First-principles data

Q: What does PBEsol give for AuBiKRb [Ama2, no. 40] (remark: without LO-TO splitting)?
A: The highest phonon wavenumber at q = 0 (without LO–TO splitting) is 152 cm^-1.

Q: What does r2SCAN+rVV10 give for BiLaRb₂Se₄ [P2/m, no. 10]?
A: The energy above the convex hull is 3 meV per atom, the atomisation energy per atom is 3.90 eV atom⁻¹, the mass density is 5.31 g/cm3 and the DFT+SOC formation energy is -1.460 eV atom⁻¹.

Task: estimate the PBEsol result for AsBa₄Br₅ [Immm, no. 71].
Answer: volume per atom 38.8 Å³ per atom

Task: estimate the r2SCAN result for LiCdF3 [P6322].
Answer: energy above the convex hull 42 meV per atom, atomisation energy per atom 3.78 eV atom⁻¹ and mass density 4.90 g/cm3

Task: estimate the r2SCAN result for AlMo₂V [Ama2, no. 40].
Answer: ρλ along the worst axis 24.6 ×10⁻¹⁶ Ω m²

Q: What does r2SCAN give for Ca3CuIrO6 [C2/c]?
A: The electric field gradient (EFG) V_zz at copper nuclei is -4.76 ×10²¹ V/m², the η of the EFG at Cu is 0.30, the magnitude of the Cu quadrupole coupling constant is 25.3 MHz and the highest zero-field quadrupole resonance frequency of the Cu nuclei is 12.9 MHz.

Q: What does r2SCAN+rVV10 give for a-GeSbSe (atomic ratio Ge:Sb:Se = 11:25:64) (remark: a learned potential made the glass)?
A: The ρ is 4.82 g/cm3.

Task: estimate the r2SCAN+rVV10 result for a (100)-oriented Al₂MgTe₄ surface [I4̄, no. 82] (against: water) (remark: about 0.4 eV less on a face of like energy).
Answer: surface IE (semilocal DFT) 6.46 eV and E_vac − E_CBM (semilocal DFT) 3.88 eV

Q: What does r2SCAN give for KTcBr6 [R-3]?
A: The volume per atom is 32.2 Å³ per atom.

Q: What does r2SCAN give for Cr₃Nb₂Si [P6₃/mmc, no. 194]?
A: The volume per atom is 13.7 Å³ per atom.

Q: What does r2SCAN+rVV10 give for sulvanite-type Cu₃Te₄V?
A: The η of the EFG at Te is 0.00.

Task: estimate the r2SCAN+rVV10 shifted to the HSE06 gap result for Br₆IrNaRb₂ [P3̄m1, no. 164].
Answer: photon energy at which the direct absorption coefficient reaches 1 μm⁻¹ 3.36 eV, theoretical absorption edge offset above E_g 0.32 eV, photon energy at which the direct absorption coefficient reaches 10 μm⁻¹ 4.55 eV, 589 nm absorption coefficient due to k-conserving transitions 0.00 per μm and photovoltaic efficiency limit of a 0.5 μm film from direct optical transitions 1.9 %

Task: estimate the r2SCAN result for AgAu₅Sn₆ [C2/m, no. 12].
Answer: intraband plasma frequency 7.39 eV, rms band velocity at the Fermi level 10.9 ×10⁵ m/s, product of electrical resistivity ρ and carrier mean free path λ 10.3 ×10⁻¹⁶ Ω m², lowest Drude plasma frequency 7.00 eV, maximum plasma frequency 7.95 eV and product of bulk resistivity and mean free path (ρ_0λ) along the optimal axis 9.03 ×10⁻¹⁶ Ω m²

Task: estimate the r2SCAN+rVV10 result for AgGaSe₂(101)/CdSiAs₂(101), coincidence cell 2 (remark: this method missed its lab check).
Answer: valence band step from CdSiAs₂ to AgGaSe₂ -0.65 eV and conduction band step from CdSiAs₂ to AgGaSe₂ -0.95 eV

Q: What does r2SCAN give for MnPd₅ [Cmmm, no. 65]?
A: The magnetization M is 0.95 μB/atom.

Task: estimate the r2SCAN with HSE06 band edges result for the point defect N_C in 6H-CSi (2a site (0, 0, 0.37), most favorable growth conditions for the defect) (remark: further charges may be stable).
Answer: defect formation energy at mid-gap 0.18 eV